DFT results

Formula & Space group & Theory & Volume-normalized absorption cross section of a small nanosphere in water (400–700 nm) [μm²/μm³] & Volume-normalized absorption cross section of a small nanosphere in water (700–1350 nm) [μm²/μm³] \\
\hline
Zn2PdBa & Cmcm, no. 63 & r2SCAN meta-GGA & 28 & 5.8 \\
Ga4MgSc5 & P4/mmm, no. 123 & r2SCAN meta-GGA & 15 & 3.3 \\
ZnPt2 & Pnma, no. 62 & r2SCAN meta-GGA & 14 & 3.0 \\
Sn4AgRh3Sr2 & P-4m2, no. 115 & r2SCAN meta-GGA & 32 & 5.9 \\
AlZnHf2 & Amm2, no. 38 & r2SCAN meta-GGA & 18 & 6.9 \\
NiHf4As & I422, no. 97 & r2SCAN meta-GGA & 16 & 5.1 \\
Sn3VLa & P63/mmc, no. 194 & r2SCAN meta-GGA & 11 & 2.3 \\
CuPt2Y2 & Immm, no. 71 & r2SCAN meta-GGA & 19 & 6.0 \\
Mo3Te4 & R-3 & r2SCAN meta-GGA & 8.1 & 5.0 \\
Zr6Rh5Ir & Immm & r2SCAN meta-GGA & 18 & 5.7 \\
RhMgSc2 & Immm, no. 71 & r2SCAN meta-GGA & 16 & 6.7 \\
PtRhRuZr & Pmmm, no. 47 & r2SCAN meta-GGA & 10 & 3.8 \\
BiPdBaSb & Cmcm, no. 63 & r2SCAN+rVV10 & 23 & 7.2 \\
Au2CuMg & Fm-3m, no. 225 & r2SCAN meta-GGA & 21 & 1.2 \\
WSnCu6S8 & P-4m2, no. 115 & r2SCAN meta-GGA & 19 & 4.7 \\
La4Cu3Zn & Pmm2 & r2SCAN meta-GGA & 23 & 4.5 \\
Ir2NbTiLa & I-4m2, no. 119 & r2SCAN meta-GGA & 14 & 5.4 \\
Pd4Ca2GeSi & P-3m1, no. 164 & r2SCAN meta-GGA & 35 & 4.5 \\
RhPd4Pt4 & I4/mmm & r2SCAN meta-GGA & 12 & 2.3 \\
Sn2GeAsP2 & Fmm2 & r2SCAN meta-GGA & 7.9 & 4.3 \\
CoLuC2 & Amm2, no. 38 & r2SCAN meta-GGA & 11 & 9.0 \\
Sn2Ga3In7 & P2/m, no. 10 & r2SCAN meta-GGA & 7.1 & 2.0 \\
V2PdSe6 & C2/m, no. 12 & r2SCAN+rVV10 & 10 & 3.7 \\
MnNi5As & P4/mmm & r2SCAN meta-GGA & 15 & 3.9 \\
Zn2Ga4Al5 & P-1 & r2SCAN meta-GGA & 3.1 & 0.96 \\
Zr3Co & Cmcm & r2SCAN meta-GGA & 13 & 4.1 \\
GaVMn2 & Fm-3m, no. 225 & r2SCAN meta-GGA & 12 & 5.1 \\
Mo3Ru2N & P4132 & r2SCAN meta-GGA & 7.9 & 2.6 \\
La2CS & R-3m, no. 166 & r2SCAN meta-GGA & 9.9 & 5.9 \\
Pd5SrAs2 & Immm, no. 71 & r2SCAN meta-GGA & 22 & 8.1 \\
CuHfGeAs & P4/nmm, no. 129 & r2SCAN meta-GGA & 11 & 5.2 \\
In2Pd3IrY2 & P3m1, no. 156 & r2SCAN meta-GGA & 23 & 6.2 \\